1. Bi1 In1 Te1 (space group Pnma): r²SCAN+rVV10 cell volume 414.6 Å³, number of atoms in the cell 12
2. Ba2 Cu1 P2 Zn1 (space group P$\bar{6}$m2): HISS cell volume 144.0 Å³, number of formula units Z 1, volume per atom 24.01 Å³